crystal, space group, system, theory, cubic anharmonic force as a percentage of the harmonic force at classical thermal displacements, % of heat-carrying phonon scattering from 4ph processes, percentage of κ_lat carried by phonon coherences
MnScAlS4, Imma, T = 300 K, DFT (r2SCAN), 19, 9, 5
NiCN2 (nickel carbodiimide), P6_3/mmc, T = 600 K, DFT (r2SCAN), 22, 18, 8
wurtzite boron nitride, -, T = 300 K, DFT (r2SCAN), 7, 1, 0.00
Zn3Ga2Cr12S24, I-4m2, T = 300 K, DFT (r2SCAN), 16, 3, 2
AgMgCrF6, P-31c, T = 300 K, r2SCAN+U, 19, 15, 14
ThPtSn, F-43m, T = 300 K, DFT (r2SCAN), 14, 10, 2
LiInW2O8 (lithium indium tungstate), C2/c, T = 300 K, DFT (r2SCAN), 14, 7, 11
SrY2O4 (strontium yttrium oxide), Pnma, T = 600 K, DFT (r2SCAN), 20, 17, 26
Hf3Pd4Bi2Sb2, I-42m, T = 600 K, DFT (r2SCAN), 22, 6, 5
theta-copper dialuminide, -, T = 300 K, DFT (r2SCAN), 21, 7, 4
ScBr3, R-3, at 300 K, r2SCAN+rVV10, 20, 14, 6
YHf2F11, Ibam, at 300 K, DFT (r2SCAN), 16, 21, 44
CoSb2O6, P42/mnm, at 600 K, r2SCAN+U, 18, 7, 5
Tm2Mn2O7, Fd-3m, at 600 K, r2SCAN+U, 18, 18, 30
Mn3Ga2O8, C2/m, at 600 K, r2SCAN+U, 21, 13, 12
MgMnTeO6, P312, T = 300 K, r2SCAN+U, 13, 4, 2